DFT results

Calculations on a-Fe69Ti14P17 (at.%) with DFT (r2SCAN) (remark: a learned potential made the glass; some cells are partly ordered) yield a S_vib(300 K) of 3.46 k_B per atom and a ZPVE of 39.1 meV per atom.
With r2SCAN+rVV10, we obtain for melt-quenched amorphous (Ta2O5)0.426(Ga2O3)0.213(TiO2)0.361 (remark: a learned potential made the glass) a S_vib(300 K) of 2.36 k_B per atom and a ZPVE of 72.5 meV per atom.
With DFT (r2SCAN), we obtain for a-Fe69Ni17P14 (at.%) (remark: a learned potential made the glass; some cells are partly ordered) a S_vib(300 K) of 3.48 k_B per atom and a ZPVE of 38.5 meV per atom.
With r2SCAN+rVV10, we obtain for melt-quenched amorphous Si76H18C6 (mass density 2.363 g cm⁻³) (remark: a learned potential made the glass; the alloy has partly unmixed) a S_vib(300 K) of 2.07 k_B per atom and a ZPVE of 99.1 meV per atom.
With r2SCAN+rVV10, we obtain for melt-quenched amorphous (La2O3)0.388(Al2O3)0.336(HfO2)0.276 (remark: a learned potential made the glass) a S_vib(300 K) of 2.49 k_B per atom and a ZPVE of 68.1 meV per atom.
Calculations on amorphous H49C40B11 at 1.324 g/cm³ with r2SCAN+rVV10 (remark: a learned potential made the glass) yield a S_vib(300 K) of 0.888 k_B per atom and a ZPVE of 221 meV per atom.
With r2SCAN+rVV10, we obtain for melt-quenched amorphous (SiO2)0.63(SrO)0.265(Al2O3)0.105 (remark: a learned potential made the glass) a S_vib(300 K) of 2.03 k_B per atom and a ZPVE of 91.6 meV per atom.
With r2SCAN+rVV10, we obtain for melt-quenched amorphous (SnO2)0.384(Ga2O3)0.185(In2O3)0.185(ZnO)0.247 (remark: a learned potential made the glass) a S_vib(300 K) of 2.51 k_B per atom and a ZPVE of 65.4 meV per atom.
Calculations on melt-quenched amorphous (Al2O3)0.613(HfO2)0.242(SiO2)0.145 with r2SCAN+rVV10 (remark: a learned potential made the glass) yield a S_vib(300 K) of 1.71 k_B per atom and a ZPVE of 88.6 meV per atom.
Calculations on melt-quenched amorphous As14Se86 (at.%) with r2SCAN+rVV10 (remark: a learned potential made the glass) yield a S_vib(300 K) of 5.30 k_B per atom and a ZPVE of 24.7 meV per atom.
With r2SCAN+rVV10, we obtain for amorphous Hf51Y28Al21 oxynitride with 47% N (remark: a learned potential made the glass) a S_vib(300 K) of 2.39 k_B per atom and a ZPVE of 69.7 meV per atom.
Calculations on amorphous Si46C25N19H10 at 2.580 g/cm³ with r2SCAN+rVV10 (remark: a learned potential made the glass) yield a S_vib(300 K) of 1.27 k_B per atom and a ZPVE of 112 meV per atom.
With r2SCAN+rVV10, we obtain for melt-quenched amorphous Ge23Se46S31 (at.%) (remark: a learned potential made the glass) a S_vib(300 K) of 4.44 k_B per atom and a ZPVE of 34.1 meV per atom.
Calculations on melt-quenched amorphous (SiO2)0.606(B2O3)0.187(Al2O3)0.103(GeO2)0.103 with r2SCAN+rVV10 (remark: a learned potential made the glass) yield a S_vib(300 K) of 1.72 k_B per atom and a ZPVE of 107 meV per atom.
With r2SCAN+rVV10, we obtain for a-SnO$_{2}$–ZnO–WO$_{3}$ (58 mol% SnO$_{2}$, 27 mol% ZnO, 15 mol% WO$_{3}$) (remark: a learned potential made the glass) a S_vib(300 K) of 2.49 k_B per atom and a ZPVE of 68.2 meV per atom.
With r2SCAN+rVV10, we obtain for melt-quenched amorphous B57N31H12 (mass density 2.640 g cm⁻³) (remark: a learned potential made the glass) a S_vib(300 K) of 0.672 k_B per atom and a ZPVE of 159 meV per atom.
With r2SCAN+rVV10, we obtain for melt-quenched amorphous Si0.92Ca0.08O0.334N1.057 (remark: a learned potential made the glass) a S_vib(300 K) of 1.36 k_B per atom and a ZPVE of 107 meV per atom.
With r2SCAN+rVV10, we obtain for melt-quenched amorphous Ge49Sb7Te22Se22 (at.%) (remark: a learned potential made the glass) a S_vib(300 K) of 5.08 k_B per atom and a ZPVE of 24.3 meV per atom.
With r2SCAN+rVV10, we obtain for melt-quenched amorphous Si0.65Al0.23Ba0.12O1.306N0.306 (remark: a learned potential made the glass) a S_vib(300 K) of 1.80 k_B per atom and a ZPVE of 97.3 meV per atom.
Calculations on melt-quenched amorphous In11Te89 (at.%) with r2SCAN+rVV10 (remark: a learned potential made the glass) yield a S_vib(300 K) of 6.19 k_B per atom and a ZPVE of 16.3 meV per atom.
With r2SCAN+rVV10, we obtain for melt-quenched amorphous As18Se82 (at.%) (remark: a learned potential made the glass) a S_vib(300 K) of 5.27 k_B per atom and a ZPVE of 24.9 meV per atom.
Calculations on melt-quenched amorphous Si0.91Ca0.09O1.184N0.484 with r2SCAN+rVV10 (remark: a learned potential made the glass) yield a S_vib(300 K) of 1.58 k_B per atom and a ZPVE of 104 meV per atom.
With r2SCAN+rVV10, we obtain for melt-quenched amorphous Hf0.57Al0.43O1.343N0.295 (remark: a learned potential made the glass) a S_vib(300 K) of 2.12 k_B per atom and a ZPVE of 76.9 meV per atom.
With DFT (r2SCAN), we obtain for a-Co75B25 (remark: a learned potential made the glass) a S_vib(300 K) of 2.85 k_B per atom and a ZPVE of 51.9 meV per atom.